First-principles data

compound  space group  functional  average Bader volume of Cd [Å³]  average Bader volume of Sb [Å³]  average Bader volume of O [Å³]  average Bader volume of I [Å³]
Cd1 I1 O2 Sb1  P2₁/m  r²SCAN  16.6  19.9  14.0  40.9